Compound	Symmetry	System	Method	Remark	Result	observed
NbFeCoGa	F-43m	-	PBEsol+DMFT	-	electronic heat capacity coefficient γ 24.340 mJ/(mol K²)	-
Pd3PtP	C2/m, No. 12	-	PBEsol+DMFT	-	electronic heat capacity coefficient γ 4.515 mJ/(mol K²)	-
Sn2Rh3Ba	P6/mmm, No. 191	-	PBEsol+DMFT	-	electronic heat capacity coefficient γ 5.514 mJ/(mol K²)	-
PdEu2H4	Pnma, No. 62	-	DFT-r2SCAN	-	vibrational entropy (50 K) 28.0 J/(mol K); vibrational entropy (100 K) 67.9 J/(mol K); vibrational entropy (200 K) 125.3 J/(mol K); vibrational entropy (298 K) 168.0 J/(mol K); vibrational entropy (600 K) 261.8 J/(mol K); vibrational entropy (1000 K) 341.6 J/(mol K)	-
Zn3Co6Si2Ge	Cmmm, No. 65	-	PBEsol+DMFT	-	electronic heat capacity coefficient γ 26.78 mJ/(mol K²)	-
AlGaPt2Ca	I-4m2, No. 119	-	DFT-r2SCAN	-	energy above hull 35 meV/atom; cohesive energy 4.98 eV/atom; states at Fermi level 0.40 per eV per atom; unenhanced Sommerfeld coefficient 4.70 mJ/(mol K²); density 9.29 g/cm³; formation energy with spin-orbit coupling -0.982 eV/atom	-
NiCo3(11-20) slab	R-3m, No. 166	4.9 Å film	PBEsol+DMFT	-	electronic heat capacity coefficient γ 97.04 mJ/(mol K²)	-
MnCuCl4	P2/m, No. 10	-	r2SCAN+U+rVV10	-	energy above hull 39 meV/atom; states at Fermi level 0.42 per eV per atom; unenhanced Sommerfeld coefficient 6.00 mJ/(mol K²); density 3.33 g/cm³	-
CaIr4Sn6	I-42m	-	DFT-r2SCAN	-	energy above hull 0.0 meV/atom; cohesive energy 5.01 eV/atom; states at Fermi level 0.19 per eV per atom; unenhanced Sommerfeld coefficient 5.0 mJ/(mol K²); density 10.68 g/cm³; formation energy with spin-orbit coupling -0.434 eV/atom	-
In3WHf4	P4/mmm, No. 123	-	DFT-r2SCAN	-	energy above hull 79 meV/atom; cohesive energy 5.23 eV/atom; states at Fermi level 0.72 per eV per atom; unenhanced Sommerfeld coefficient 13.60 mJ/(mol K²); density 12.33 g/cm³; formation energy with spin-orbit coupling -0.154 eV/atom	-
WNbVC3	I4mm, No. 107	-	PBEsol+DMFT	-	electronic heat capacity coefficient γ 7.812 mJ/(mol K²)	-
AgNiBa4O8	Cmmm, No. 65	+2% uniaxial strain along [100]	PBEsol+DMFT	-	electronic heat capacity coefficient γ 3.88 mJ/(mol K²)	-
MoAs2	C2/m	-	PBEsol+DMFT	-	electronic heat capacity coefficient γ 2.694 mJ/(mol K²)	-
ordered Ga0.25Al0.75As	Pm, No. 6	-	PET-OMAD-S (machine-learned potential)	-	lowest optical phonon at the zone centre (negative if imaginary) 55.09 cm⁻¹; mean linear thermal expansion coefficient at 300 K 3.629 10⁻⁶/K; mean Grüneisen parameter at 300 K 0.450; heat capacity at constant pressure at 300 K 45.00 J/(mol K); entropy at 298.15 K 59.10 J/(mol K)	-
m-gallium telluride (GaTe)	-	-	r2SCAN+rVV10	-	vibrational entropy (50 K) 13.8 J/(mol K); vibrational entropy (100 K) 33.6 J/(mol K); vibrational entropy (200 K) 62.2 J/(mol K); vibrational entropy (298 K) 81.0 J/(mol K); vibrational entropy (600 K) 115.0 J/(mol K); vibrational entropy (1000 K) 140.4 J/(mol K)	standard entropy = 85.35 J/(mol K) (298 K)
MnK2S2	Ibam, No. 72	-	r2SCAN+rVV10	-	isochoric heat capacity (50 K) 40.5 J/(mol K); isochoric heat capacity (100 K) 81.0 J/(mol K); isochoric heat capacity (200 K) 109.5 J/(mol K); isochoric heat capacity (298 K) 117.5 J/(mol K); isochoric heat capacity (600 K) 123.0 J/(mol K); isochoric heat capacity (1000 K) 124.0 J/(mol K)	-
Ga5RhCo4	P4/mmm, No. 123	-	DFT-r2SCAN	-	energy above hull 4 meV/atom; cohesive energy 4.15 eV/atom; states at Fermi level 0.27 per eV per atom; unenhanced Sommerfeld coefficient 6.5 mJ/(mol K²); density 9.48 g/cm³	-
PtMgSr	Pnma, No. 62	-	DFT-r2SCAN	-	energy above hull 0.0 meV/atom; cohesive energy 3.86 eV/atom; states at Fermi level 0.31 per eV per atom; unenhanced Sommerfeld coefficient 2.22 mJ/(mol K²); density 7.07 g/cm³; formation energy with spin-orbit coupling -0.758 eV/atom	-
a-Ge48Sb14Te38	-	-	r2SCAN+rVV10	a learned potential made the glass	vibrational entropy at 300 K 5.28 k_B per atom; zero-point energy 22.7 meV/atom	-
AlW5V6	Cmmm, No. 65	-	DFT-r2SCAN	-	energy above hull 50 meV/atom; cohesive energy 6.06 eV/atom; states at Fermi level 0.94 per eV per atom; unenhanced Sommerfeld coefficient 26.5 mJ/(mol K²); density 12.02 g/cm³; formation energy with spin-orbit coupling -0.096 eV/atom	-
Ni2TcMoTa2B4	Pmm2, No. 25	-	a learned potential, harmonic, at constant volume, without any electrons' part, on a structure that the potential relaxed and DFT didn't	-	harmonic heat capacity at 298 K by a learned potential 194 J/(mol K)	-
Rh3Fe2Cr	Cmmm, No. 65	-	DFT-r2SCAN	-	energy above hull 45 meV/atom; cohesive energy 5.02 eV/atom; states at Fermi level 0.74 per eV per atom; unenhanced Sommerfeld coefficient 10.50 mJ/(mol K²); density 9.61 g/cm³	-
Sc4CTe2S	P2/m	-	DFT-r2SCAN	-	energy above hull 58 meV/atom; cohesive energy 5.29 eV/atom; states at Fermi level 0.39 per eV per atom; unenhanced Sommerfeld coefficient 7.36 mJ/(mol K²); density 4.99 g/cm³; formation energy with spin-orbit coupling -1.385 eV/atom	-
Zn6Gd2Ge3	P-62m, No. 189	-	DFT-r2SCAN	-	energy above hull 0.0 meV/atom; cohesive energy 3.03 eV/atom; states at Fermi level 0.14 per eV per atom; unenhanced Sommerfeld coefficient 3.6 mJ/(mol K²); density 7.76 g/cm³	-
InHg2Ca3	P4/mmm, No. 123	-	DFT-r2SCAN	-	energy above hull 0.0 meV/atom; cohesive energy 2.20 eV/atom; states at Fermi level 0.47 per eV per atom; unenhanced Sommerfeld coefficient 6.60 mJ/(mol K²); density 6.49 g/cm³; formation energy with spin-orbit coupling -0.639 eV/atom	-
γ-copper(I) iodide (CuI)	F-43m, No. 216	-	PET-OMAD-S (machine-learned potential)	-	mean linear thermal expansion coefficient at 300 K 13.06 10⁻⁶/K; mean Grüneisen parameter at 300 K 1.246; heat capacity at constant pressure at 300 K 49.30 J/(mol K); entropy at 298.15 K 89.82 J/(mol K)	linear thermal expansion coefficient = 19.2 10⁻⁶/K, heat capacity = 54.1 J/(mol K) (298 K), standard entropy = 96.7 J/(mol K) (298 K)
Au14PdSb	Amm2, No. 38	-	DFT-r2SCAN	-	energy above hull 52 meV/atom; cohesive energy 3.41 eV/atom; states at Fermi level 0.34 per eV per atom; unenhanced Sommerfeld coefficient 12.6 mJ/(mol K²); density 17.46 g/cm³; formation energy with spin-orbit coupling 0.001 eV/atom	-
TiSeTe	F-43m	-	DFT-r2SCAN	-	lowest optical phonon at the zone centre (negative if imaginary) 77.78 cm⁻¹; mean linear thermal expansion coefficient at 300 K 14.68 10⁻⁶/K; mean Grüneisen parameter at 300 K 1.112; heat capacity at constant pressure at 300 K 73.26 J/(mol K); entropy at 298.15 K 114.48 J/(mol K)	-
CuCo2Sc6	Immm, No. 71	-	DFT-r2SCAN	-	energy above hull 53 meV/atom; cohesive energy 4.32 eV/atom; states at Fermi level 0.98 per eV per atom; unenhanced Sommerfeld coefficient 20.79 mJ/(mol K²); density 4.37 g/cm³	-
NiCu2O2	P-3m1, No. 164	-	PBEsol+DMFT	-	electronic heat capacity coefficient γ 38.455 mJ/(mol K²)	-
Hf2MgC	R-3m, No. 166	-	DFT-r2SCAN	-	energy above hull 29 meV/atom; cohesive energy 6.07 eV/atom; states at Fermi level 0.49 per eV per atom; unenhanced Sommerfeld coefficient 4.64 mJ/(mol K²); density 9.06 g/cm³; formation energy with spin-orbit coupling -0.556 eV/atom	-
SnAs3	Pmm2	-	DFT-r2SCAN	-	energy above hull 78 meV/atom; cohesive energy 2.93 eV/atom; states at Fermi level 0.33 per eV per atom; unenhanced Sommerfeld coefficient 3.08 mJ/(mol K²); density 6.12 g/cm³; formation energy with spin-orbit coupling 0.040 eV/atom	-